Task: estimate the fully quasi-harmonic phonons in HSE06 (with r2SCAN's k-mesh correction) result for chalcopyrite AgAlSe₂.
Answer: full-QHA orientation-averaged linear expansion coefficient αL at 300 K with the HSE06 hybrid functional 8.0 ppm/K

Q: What does fully quasi-harmonic phonons in HSE06 (with r2SCAN's k-mesh correction) give for Hf₂ZrSi₂ (P4/mbm)?
A: The full-QHA orientation-averaged linear expansion coefficient αL at 300 K with the HSE06 hybrid functional is 7.1 ppm/K.